At the HSE06 level, NiPt4 (C2/m) (remark: doubtful: the cell isn't fully relaxed) shows a unit-cell volume of 146.1 Å³ and a number of atoms in the cell of 10.
According to PET-MAD-S 1.6 (machine-learned potential), Ga2AlBP4 (R3m) has a unit cell volume (hexagonal axes, Z = 3) of 433.5 Å³.
According to HSE06, CuBS2 (I-42d) has a unit cell volume of 226.6 Å³ and a number of atoms in the cell of 16.
At the r2SCAN+rVV10 level, Sb (P4/mmm) shows a volume of the unit cell (1 atom) of 29.11 Å³.
According to r2SCAN, AlFe5Zr3 (P63/mmc) has a volume of the unit cell (36 atoms) of 546.5 Å³ and a volume per atom of 15.18 Å³.
At the LDA level, cuprite-type silver oxide shows a conventional cell volume of 99.87 Å³ and a number of atoms in the cell of 6.
According to PET-OMAD-S (machine-learned potential), NbTiN2 (P-6m2) has a unit-cell volume (Z = 1) of 39.46 Å³ and a volume per atom of 9.866 Å³.
According to LDA, Co2CaSi2 (I4/mmm) has a unit-cell volume (10 atoms) of 141.6 Å³.